Simulation summary

crystal	space group	system	method	result
ZnSb2Te4	No. 227	-	r2SCAN meta-GGA	ΔE_f -0.16 eV per atom
chalcopyrite-type LiPN2	-	at 10 GPa	DFT (PBEsol)	conduction-band effective mass 0.43 m_0